Ag3BiSe3 (R3c)
functional: r2SCAN+rVV10
conventional cell volume (hexagonal axes): 1008 Å³
number of atoms in the cell: 42

Ta3NbO10 (Pm)
functional: DFT-PBEsol
volume of the conventional unit cell: 243.1 Å³
number of formula units Z: 1

WRu2 (P-1)
functional: MACE-MPA-0 (machine-learned potential)
remark: doubtful
volume of the unit cell: 88.66 Å³
number of atoms in the cell: 6
volume per atom: 14.78 Å³

Rh2CuAl5 (Pm)
functional: DFT-PBEsol
volume of the conventional unit cell (8 atoms): 111.7 Å³
volume per atom: 13.96 Å³

As2SSe2 (R-3m)
functional: DFT (LDA)
cell volume (hexagonal axes): 314.9 Å³
number of formula units Z: 3
volume per atom: 20.99 Å³

δ-U2Ti
functional: OFR2
unit-cell volume (3 atoms): 53.51 Å³

ordered Ga0.25Al0.75Sb0.25As0.75 (P3m1)
functional: hybrid DFT (HSE06)
cell volume (8 atoms): 195.3 Å³

SnS2 (I-42d)
functional: PBE+D3(BJ)
unit-cell volume: 317.5 Å³
number of atoms in the cell: 12
volume per atom: 26.46 Å³

SrLaCo2O5 (P4/mmm)
functional: DFT-PBEsol
remark: doubtful
cell volume V: 107.5 Å³
number of formula units Z: 1

Na2Zn3(SeO3)4 (C2/c)
functional: RPBE
unit-cell volume (Z = 4): 1407 Å³

La4P2Br3 (P-3m1)
functional: vdW-DF-cx
volume of the conventional unit cell: 265.1 Å³
number of atoms in the cell: 9

LaPt2AgSi2 (P-3m1)
functional: DFT (r2SCAN)
unit cell volume: 112.2 Å³
number of atoms in the cell: 6

Ba2NdIn (Fm-3m)
functional: DFT-PBE
unit-cell volume (16 atoms): 662.8 Å³

K2TlPuO6 (Fm-3m)
functional: DFT (r2SCAN)
unit cell volume: 606.0 Å³
number of atoms in the cell: 40

Sc2N (P63mc)
functional: rMS-RPBEl
unit cell volume (Z = 2): 98.95 Å³
volume per atom: 16.49 Å³

Sn2GeSi (Pmm2)
functional: DFT (LDA)
volume of the conventional unit cell: 107.6 Å³
number of formula units Z: 1

SrPb2TeSe2 (Imm2)
functional: DFT-PBEsol
volume of the conventional unit cell: 369.6 Å³
number of atoms in the cell: 12
volume per atom: 30.80 Å³

CaOsO3 (I4/mcm)
functional: SevenNet-l3i5 (machine-learned potential)
cell volume (Z = 4): 238.3 Å³

Zr2P2S (P63/mmc)
functional: PET-MAD-S 1.6 (machine-learned potential)
remark: doubtful: it relaxed to a cell whose proportions differ from the given one's by over 8%
unit cell volume (Z = 2): 213.4 Å³

Sc3InN2 (P63/mmc)
functional: DFT (r2SCAN)
cell volume: 181.7 Å³
number of formula units Z: 2

Sr2NiTaO6 (I4/m)
functional: r2SCAN+U
unit-cell volume: 241.2 Å³
number of atoms in the cell: 20

Ge5Sn3 (R3m)
functional: DFT (r2SCAN)
unit cell volume (hexagonal axes): 656.6 Å³
number of formula units Z: 3

Mo3RuCN (C2)
functional: SevenNet-l3i5 (machine-learned potential)
volume of the conventional unit cell: 147.9 Å³
number of formula units Z: 2

Ag3ReBr2F6 (C2/m)
functional: DFT (r2SCAN)
unit cell volume: 450.0 Å³
number of formula units Z: 2

VMoSSe3 (P3m1)
functional: rev-vdW-DF2
cell volume (Z = 1): 117.4 Å³

TaNb3 (Cmcm)
functional: vdW-DF-cx
cell volume (16 atoms): 283.0 Å³
volume per atom: 17.69 Å³

CdGa7Al7PbAs16 (C2)
functional: hybrid DFT (HSE06)
unit cell volume: 1516 Å³
number of atoms in the cell: 64

HoMnSn2 (Pbam)
functional: DFT (r2SCAN)
conventional cell volume: 1094 Å³
number of atoms in the cell: 48

HfRuIrSi2 (I-4m2)
functional: DFT (LDA)
unit cell volume: 149.6 Å³
number of atoms in the cell: 10

Fe3Co3Zn2 (R-3m)
functional: DFT (r2SCAN)
unit cell volume (hexagonal axes, Z = 3): 284.2 Å³

Re2HgGa (P4/mmm)
functional: PET-OMat-S (machine-learned potential)
unit-cell volume (4 atoms): 66.16 Å³

Hf2Pd (I4/mmm)
functional: DFT-PBEsol
cell volume V (6 atoms): 112.9 Å³